DFT results

Crystal, Space group, Method, Result
MnCu₅, C2/m, DFT (r2SCAN), "gain of a non-collinear order over the lowest collinear one 0.0 meV per magnetic atom; gain of a non-collinear order with the crystal held 0.0 meV per magnetic atom; gain of a non-coplanar order over the lowest flat or collinear one 0.0 meV per magnetic atom; gain of the lowest order found, collinear or not, over the try's own 0.0 meV per magnetic atom; net moment per magnetic atom with spins free to turn 4.12 μB; magnetisation with spins free to turn 0.67 T"
MgMn₃Al₂Ge₂, P4̄m2, DFT (r2SCAN), "gain of a non-collinear order over the lowest collinear one 27.4 meV per magnetic atom; gain of a non-collinear order with the crystal held 24.5 meV per magnetic atom; gain of a non-coplanar order over the lowest flat or collinear one 0.0 meV per magnetic atom; gain of the lowest order found, collinear or not, over the try's own 27.4 meV per magnetic atom; angle between the nearest spins that lie on no one line 101 °; net moment per magnetic atom with spins free to turn 1.97 μB"
pyrolusite (manganese dioxide), -, r2SCAN+U, "gain of a non-collinear order over the lowest collinear one 1.1 meV per magnetic atom; gain of a non-collinear order with the crystal held 1.1 meV per magnetic atom; gain of a non-coplanar order over the lowest flat or collinear one 0.0 meV per magnetic atom; gain of the lowest order found, collinear or not, over the try's own 1.1 meV per magnetic atom; angle between the nearest spins that lie on no one line 72 °; net moment per magnetic atom with spins free to turn 0.00 μB"